Q: What does r2SCAN give for In6 Ir1 O12 (R-3)?
A: The total magnetic moment per atom is 0.00 Bohr magnetons per atom.

Q: What does r2SCAN give for EuPd2Pt3 (P6/mmm)?
A: The total magnetic moment per atom is 0.00 Bohr magnetons per atom.

Task: estimate the r2SCAN result for Au1 C1 Sc2 (P63/mmc).
Answer: total magnetic moment per atom 0.00 Bohr magnetons per atom

Task: estimate the r2SCAN+rVV10 result for BiCuInSe4 (Imma).
Answer: total magnetic moment per atom 0.00 Bohr magnetons per atom

Q: What does r2SCAN give for Ir1 Mg1 Ni1 Sc1 (F-43m)?
A: The total magnetic moment per atom is 0.04 Bohr magnetons per atom.

Task: estimate the r2SCAN result for Am1 Ba2 O6 Y1 (Fm-3m).
Answer: total magnetic moment per atom 0.00 Bohr magnetons per atom

Q: What does PBEsol give for Co2 Cu3 Pd1 Sn2 (Fmmm) (remark: doubtful)?
A: The total magnetic moment per atom is 0.13 Bohr magnetons per atom.

Task: estimate the r2SCAN result for Mn1 Rh3 Sc2 (P-3m1).
Answer: total magnetic moment per atom 0.76 Bohr magnetons per atom